Calculated properties

- AgCr₂S₄(001) (space group C2/m), 10.5-Å-thick slab: HSE06 (remark: doubtful) theoretical band gap 0.62 eV
- Ag2Zn3Ga2 (space group C2/m), (100) surface, 13.0 Å film: r2SCAN+SOC theoretical band gap 0.00 eV
- SnInPt₂Ba₂Ge₄ (space group P4mm), m/n superlattice, m = 2, n = 2: HSE06 theoretical band gap 0.00 eV
- ordered NbPd₂In₀.₅Ga₀.₅ (space group Pmmm): r2SCAN+SOC theoretical band gap 0.00 eV
- Au₂PbGeO₄ (space group I222): SCAN0 theoretical band gap 2.67 eV
- PdAg₂Br₄ (space group Cmce): HSE06 theoretical band gap 1.65 eV
- ordered Ge₀.₅Sn₀.₅O₂ (space group P2₁/c): rev-vdW-DF2 theoretical band gap 1.23 eV
- rock-salt LaN (space group Fm-3m), at 3 GPa: HSE06 theoretical band gap 0.64 eV
- Sn₃Ir₄MgSr₂ (space group P4̄m2): r2SCAN theoretical band gap 0.00 eV
- Ga₄₀Mo₈C (space group R3̄): HSE06 theoretical band gap 0.00 eV
- MgCdZnS3 (space group P3m1), -3.6% biaxial strain in the (0001) plane, other dimensions held: HSEsol theoretical band gap 2.83 eV
- CdCu₂SiTe₂S₂ (space group C2): HSE06 theoretical band gap 1.66 eV
- BiYIr₄O₁₂ (space group C2/m): HSE06 (remark: doubtful: the cell isn't fully relaxed) theoretical band gap 0.00 eV
- Al₃Rh₄Sc (space group P4/mmm): r2SCAN theoretical band gap 0.00 eV
- CdMg₃N₂O (space group P4/mmm): HSE06 theoretical band gap 0.45 eV
- C19H52Br (space group Pmm2): r2SCAN+rVV10 theoretical band gap 0.00 eV